AsCaLaSe (space group R3m) by r2SCAN+rVV10 -> electron effective mass 0.36 m0
Br3ClI4Zr4 (space group P1) by LDA (remark: doubtful: the gap is so narrow that the bands may be inverted) -> electron effective mass 0.54 m0
InGa4P4Sb (space group Cm) by N12 -> electron effective mass 0.09 m0
Li3O4V (space group P2/c), uniaxially strained by -3% along [010], zero transverse strain by LDA -> electron effective mass 3.18 m0
CaHgO2 (space group R-3m) by r²SCAN -> electron effective mass 0.63 m0
Ca2Se5Zn3 (space group R3m) by AM05 -> electron effective mass 0.15 m0
S4SiSr2 (space group P21/m) by r²SCAN -> electron effective mass 0.89 m0
Br6RuSe2 (space group C2/m) by r2SCAN+rVV10 -> electron effective mass 1.20 m0
HfN2NpTe (space group P21/m) by r²SCAN -> electron effective mass 8.30 m0
O4PtSr2 (space group I41/acd) by r²SCAN -> electron effective mass 2.30 m0
C6H14F2N2O10Sn2 (space group P-1), under 2 GPa pressure by rVV10 -> electron effective mass 2.21 m0
9R-BaMnO3 by r2SCAN+U -> electron effective mass 8.40 m0
In4O11Ta2 (space group P-1), constrained to the Bi4Ta2O11 lattice by PBEsol -> electron effective mass 0.34 m0
C14H8F16I2N2 (space group P-1) by r2SCAN+rVV10 -> electron effective mass 6.60 m0
BaCr2O12Se4 (space group P-1) by r2SCAN+U -> electron effective mass 2.20 m0
C18H12Dy2O14 (space group P-1) by r2SCAN+rVV10 -> electron effective mass 3.70 m0
AuBr3I2Rb6 (space group C2/m) by r2SCAN+rVV10 -> electron effective mass 1.00 m0
Br2GaI (space group C2/m) by vdW-DF -> electron effective mass 1.38 m0
Al5PAs3Sb (space group C2), C2 order with 50% unlike pairs by r²SCAN -> electron effective mass 0.37 m0
Cd2HgSnTe4 (space group P1) by LDA -> electron effective mass 0.15 m0
AlC3Ge2NSi (space group Pm) by PBEsol -> electron effective mass 0.36 m0
C18H12N4 (space group P-1) by r2SCAN+rVV10 -> electron effective mass 2.10 m0
InNbO12P2S (space group Cc) by r²SCAN -> electron effective mass 4.80 m0
F5Fr2Mn (space group P4/mmm) by r2SCAN+U -> electron effective mass 11.00 m0